Calculated properties

crystal, space group, functional, result
Sc4ON3, Pm-3m, DFT-r2SCAN, 11 component of the elastic stiffness tensor in Voigt notation 430 GPa; 12 component of the elastic stiffness tensor in Voigt notation 102 GPa; 44 component of the elastic stiffness tensor in Voigt notation 164 GPa
AgCuCdSiTe4, I-4, r²SCAN+rVV10, silver phonon band centre 84 1/cm; copper phonon band centre 127 1/cm; cadmium phonon band centre 90 1/cm; silicon phonon band centre 309 1/cm; tellurium phonon band centre 113 1/cm
Ti2Mn2Ir2GaGe, P-4m2, DFT-r2SCAN, Re(ε) at 633 nm 11; ε2 at 633 nm 19
AuSbAs, P213, DFT-r2SCAN, volume-specific absorption cross-section σ_abs/V of a small sphere in H₂O (400–700 nm) 11 μm²/μm³; volume-specific absorption cross-section σ_abs/V of a small sphere in H₂O (700–1350 nm) 4.7 μm²/μm³